Computed values

CdSr(321) (space group Pm-3m) by r2SCAN meta-GGA => surface energy 0.6 J/m2
HgMg3(110) (space group Pm-3m) by r2SCAN meta-GGA => surface energy 0.7 J/m2